According to r²SCAN with HSE06 band edges, H in an interstitial position in monoclinic Ca2Ge3O8 [C2/m] (defect formation energy minimized over growth conditions) (remark: further charges may be stable) has a defect formation energy with E_F halfway between the VBM and CBM of 0.42 eV.

At the r²SCAN+U level, triclinic SrCa7Mn6Cr2O23 [P1] shows an opposite-spin valence band edge below the VBM of 0.99 eV and an E_CBM(opposite spin) − E_CBM of 0.09 eV.